[r2SCAN+rVV10 with HSE06 band edges] NbAs2(001)/cubic GeTe(110) interface (remark: this method failed a lab check: a barrier's change between two metals on one substrate): barrier height ΦBn = 0.199 eV, barrier height ΦBp = 0.0826 eV
[mTASK] monoclinic SnWMoS6 (No. 8): calculated lowest direct band-gap energy E_dir = 0.755 eV
[r2SCAN] monoclinic NbV8Al2 (No. 12): niobium 4d occupation number per atom = 4.5, mean energy of the filled niobium 4d states measured from the Fermi level = -2.19 eV, vanadium 3d occupation number per atom = 3.9, mean energy of the filled vanadium 3d states measured from the Fermi level = -1.61 eV, aluminum 3p occupation number per atom = 2.6, mean energy of the filled aluminum 3p states measured from the Fermi level = -3.13 eV
[HSE06+D3] Ga4GeSb2Te (I-42m): calculated bandgap = 0.96 eV
[r2SCAN] tetragonal Y2Ru2In (No. 127): Re εr at 633 nm wavelength = 1.4, dielectric loss factor ε″ at 633 nm wavelength = 27
[PBEsol] cubic SnHg3S4 (No. 215) (remark: doubtful: the gap is so narrow that the bands may be inverted): electron effective mass = 0.28 m0
[r2SCAN] trigonal Zr2Ni3CuAl2 (No. 156): unscreened Drude plasma frequency ħω_p = 3.42 eV, smallest principal value of unscreened ħω_p = 2.16 eV, lowest plasmon excitation energy = 15.22 eV, percentage of solar radiation absorbed by an opaque slab = 49 %, daylight transmittance of a 10 nm film = 23 %, hyperbolic spectral bandwidth Δ(ħω) = 0.00 eV
[r2SCAN+U] monoclinic RbVBP2O8(OH) (No. 14): rubidium 4p occupation number per atom = 6.0, centroid of the occupied Rb 4p PDOS (E_VBM = 0) = -10.02 eV, vanadium 3d occupation number per atom = 3.0, centroid of the occupied V 3d PDOS (E_VBM = 0) = -2.27 eV, hydrogen 1s occupation number per atom = 0.3, centroid of the occupied H 1s PDOS (E_VBM = 0) = -8.60 eV
[r2SCAN+rVV10] tetragonal Ag2MgSiSe4 (No. 121): formation energy per atom = -0.57 eV atom⁻¹
[PBEsol] rhombohedral W5Al2C3 (No. 166), substitutional rhenium on the tungsten site (site 3 of 3), 1/20 substitution (remark: doubtful: the cells may differ in a second way, such as a distortion that only some of them made, so their differences needn't come from the stated change): DOS within ~0.4 eV of EF = 0.575 states/eV per atom
[r2SCAN] triclinic Ag2PdSnF8 (No. 2), (100) facet, outermost layer Ag, subsurface F, from the bulk band edges: surface EA = 5.39 eV
[r2SCAN+rVV10 with HSE06 band edges] I4/mmm WSi2(110) on Pm-3m SrTiO3(110) (remark: this method failed a lab check: a barrier's change between two metals on one substrate): barrier height ΦBn = 0.162 eV, barrier height ΦBp = 3.17 eV
[r2SCAN] orthorhombic Sc6Mg5Ge (No. 65): g(EF) = 0.79 per eV per atom
[r2SCAN+U] monoclinic Pu(OH)2Br (No. 11): maximum local spin magnetic moment μ_spin within a sphere = 4.49 μ_B
[r2SCAN] Ga5O7(OH) (P63mc): no = 1.961, refractive index for light polarized along the c axis = 1.911
[r2SCAN] ScRu5Ga6 (Immm): L* (CIELAB colour) = 75, colour parameter a* = 0.00, b* value = 2, C* = 2